Simulation summary

Within HSE06 hybrid DFT, Ag$_{3}$CmF$_{7}$ (Cm) is found to have a calculated band-gap energy of 0.20 eV. Within r2SCAN meta-GGA, TaNbO$_{5}$ (P2$_{1}$/c) is found to have a cell volume per atom of 17.7 Å^3/atom.